Simulation summary

With r2SCAN+U, we obtain for beta-manganese tetraborate (600 K) a lattice thermal conductivity (a) of 10 W/(m K), a lattice thermal conductivity (b) of 10 W/(m K) and a lattice thermal conductivity (c) of 11 W/(m K).
Calculations on tetragonal CaTi4O9 (P4/n) with DFT (r2SCAN) yield a volume of 12 Å³ per atom.
Calculations on triclinic Cs13Nb2In6As10 (P-1) with r2SCAN+rVV10 shifted to the HSE06 gap yield a theoretical onset above band gap of 0.30 eV, an onset of direct absorption at 10 per μm of 1.84 eV, a direct absorption at 589 nm of 11 per μm and an efficiency of an ideal solar cell 0.5 μm thick by direct absorption of 9.2 %.
With DFT (r2SCAN), we obtain for the 121Sb Mössbauer spectrum of orthorhombic nickel antimony sulfide (Pmn21) an isomer shift against InSb (Sb) of -2.26 mm/s, a quadrupole coupling (Sb) of -12.70 mm/s, a field gradient Vzz (Sb) of 29.0 ×10²¹ V/m² and a field gradient's asymmetry (Sb) of 0.19.
Calculations on Cr3MnGa2 (P4mm) with DFT (r2SCAN) yield a nearest neighbours (Cr–Cr) of 2.57 Å, a nearest neighbours (Cr–Mn) of 2.60 Å, a nearest neighbours (Cr–Ga) of 2.64 Å and a nearest neighbours (Mn–Ga) of 2.64 Å.
With DFT (r2SCAN), we obtain for Sr3YMg4 (P4/mmm) a unscreened plasma energy of free electrons of 3.53 eV, a least unscreened plasma energy over polarisations of 2.91 eV, a lowest plasmon of 9.61 eV, a plasmonic quality −ε1/ε2 at 633 nm of 0.35, a sunlight absorbed by an opaque piece of 38 % and a daylight through a 10 nm film of 38 %.
With DFT (r2SCAN), we obtain for monoclinic Sc4Se3S2 (C2/m) a states at the Fermi level per eV per atom of its element (Sc 3d) of 0.81, a states at the Fermi level per eV per atom of its element (Se 4p) of 0.060 and a states at the Fermi level per eV per atom of its element (S 3p) of 0.065.
With PET-OMat-S+D3(BJ) (machine-learned potential), we obtain for triclinic Zn2Cd2Se2TeS (P1) a shear modulus (Hill average) of 19.64 GPa, a Young's modulus (Hill average) of 52.57 GPa, a Poisson's ratio (Hill average) of 0.338, a longitudinal speed of sound in a polycrystal of 3.863 km/s, a transverse speed of sound in a polycrystal of 1.910 km/s and an elastic Debye temperature of 215.6 K.